Simulation summary

Formula  Symmetry  Functional  ΔE_hull [meV atom⁻¹]  Cohesive energy (E_coh) [eV/atom]  Volumetric mass density [g/cm3]
Ba5V2O4S8  #64  r2SCAN  0.0  5.09  4.01